| formula | space group | functional | surface energy [J/m²] | work function [eV] |
|---|---|---|---|---|
| Nb3Sb | Pm-3n | r²SCAN, for its lowest face | 2.06 | 3.80 |